Calculations on orthorhombic BiNa4Rb8As3 [Imm2, orthorhombic] with PBEsol yield a cell volume (32 atoms) of 1181 Å³ and a volume per atom of 36.91 Å³.
With HSE06, we obtain for TaTiRh4Al6 [I4/mmm] a cell volume of 339.3 Å³ and a number of atoms in the cell of 24.
Calculations on Si3GeSn2 [Imm2] with r2SCAN yield a cell volume (12 atoms) of 301.4 Å³ and a volume per atom of 25.11 Å³.
With MACE-MPA-0 (machine-learned potential), we obtain for monoclinic AlGa3As3Sb [Cm, monoclinic] a cell volume of 400.4 Å³ and a number of formula units Z of 2.
With r2SCAN, we obtain for Sc3AlN [Pm-3m] a cell volume of 85.89 Å³ and a number of atoms in the cell of 5.
Calculations on hexagonal AuCr2C [P6_3/mmc, hexagonal] with r2SCAN yield a cell volume (8 atoms) of 100.8 Å³.
With r²SCAN+D3(BJ), we obtain for orthorhombic MoTiW2Se8 [Pmm2, orthorhombic] a cell volume of 249.5 Å³ and a number of formula units Z of 1.
With r2SCAN, we obtain for AgBi2F8 [C2/m] a cell volume (Z = 2) of 295.2 Å³.
With BEEF-vdW, we obtain for orthorhombic PtAsS [Pmn2_1, orthorhombic] a cell volume of 115.7 Å³ and a number of atoms in the cell of 6.
With PBEsol, we obtain for PdCu2Al3 [P4/mmm] a cell volume (Z = 1) of 79.98 Å³ and a volume per atom of 13.33 Å³.
With r²SCAN+rVV10, we obtain for triclinic TaI3Br [P-1, triclinic] a cell volume of 349.1 Å³, a number of formula units Z of 2 and a volume per atom of 34.91 Å³.
Calculations on Mg2CdTeSe2 [Cc] with LDA yield a cell volume of 675.0 Å³ and a number of formula units Z of 4.
Calculations on cubic WV [Pm-3m, cubic] with r2SCAN yield a cell volume of 28.82 Å³ and a number of atoms in the cell of 2.
With r2SCAN, we obtain for monoclinic Ti9C6Bi2 [Cm, monoclinic] a cell volume of 479.7 Å³ and a number of atoms in the cell of 34.
Calculations on trigonal InGaBN3 [P3m1, trigonal] with PET-OMAD-S (machine-learned potential) yield a cell volume (Z = 2) of 130.1 Å³.
Calculations on tetragonal LiNH2 with r2SCAN yield a cell volume of 251.2 Å³ and a number of formula units Z of 8.
With r2SCAN, we obtain for ilmenite-type BiAgO3 a cell volume (hexagonal axes, Z = 6) of 441.4 Å³ and a volume per atom of 14.71 Å³.
Calculations on Fe4Co3Mn [Pmmm] with PET-OMat-S (machine-learned potential) yield a cell volume of 88.41 Å³, a number of atoms in the cell of 8 and a volume per atom of 11.05 Å³.
With SevenNet-l3i5 (machine-learned potential), we obtain for rhombohedral Ti2RuBiO6 [R3, rhombohedral] a cell volume (hexagonal axes, Z = 3) of 350.0 Å³ and a volume per atom of 11.67 Å³.
With revTPSS, we obtain for vacancy-ordered double perovskite Cs2TeBr6 a cell volume of 1397 Å³ and a number of atoms in the cell of 36.
With r2SCAN, we obtain for Sc3Ni2Ir [P-3m1] a cell volume of 192.1 Å³ and a number of atoms in the cell of 12.
With r²SCAN+D3(BJ), we obtain for trigonal InB5N5P [P3m1, trigonal] a cell volume of 117.7 Å³, a number of atoms in the cell of 12 and a volume per atom of 9.812 Å³.
Calculations on CaO with HSE06 yield a cell volume (8 atoms) of 110.5 Å³.
Calculations on LiPtPd2 [P4/mmm] with HSE06 yield a cell volume (4 atoms) of 57.11 Å³ and a volume per atom of 14.28 Å³.
With WC, we obtain for tetragonal SnZrTi2O8 [I-4, tetragonal] a cell volume of 258.8 Å³, a number of atoms in the cell of 24 and a volume per atom of 10.78 Å³.
With r2SCAN, we obtain for rhombohedral SnAlPd4Mg2 [R-3m, rhombohedral] a cell volume (hexagonal axes) of 378.5 Å³ and a number of formula units Z of 3.
Calculations on InGa2As2Bi [P3m1] with PET-OMat-S (machine-learned potential) yield a cell volume (Z = 1) of 172.4 Å³ and a volume per atom of 28.73 Å³.
With r²SCAN+rVV10, we obtain for monoclinic AcCa2TlSe4 [P2/m, monoclinic] a cell volume (Z = 1) of 234.2 Å³.
Calculations on cubic OsWGe [F-43m, cubic] with HSE06 yield a cell volume (12 atoms) of 204.4 Å³ and a volume per atom of 17.03 Å³.
Calculations on rhombohedral GaF3 [R-3c, rhombohedral] with LDA yield a cell volume (hexagonal axes) of 261.4 Å³ and a number of atoms in the cell of 24.
Calculations on orthorhombic Er3O4I [Cmcm, orthorhombic] with PBE yield a cell volume of 561.3 Å³ and a number of atoms in the cell of 32.
With r²SCAN+rVV10, we obtain for PtTl2Se [I4/mcm] a cell volume (Z = 4) of 405.3 Å³.